r2SCAN run on orthorhombic ordered W0.5Mo0.5O3 in Amm2, no. 38, (110) facet (remark: perhaps lowered by a distortion) finished: surface energy γ = 0.56 J/m2
r²SCAN+rVV10 run on tetragonal CoSe in P4/nmm, (001) surface, ending in Se over 2 Co finished: surface energy γ = 0.24 J/m2
r²SCAN+rVV10 run on tetragonal Li4OI2 in I4/mmm, no. 139, (001) facet finished: surface energy γ = 0.14 J/m2
r²SCAN+rVV10 run on orthorhombic Cd2HgSeS2 in Cmc2_1, no. 36, (100) facet finished: surface energy γ = 0.39 J/m2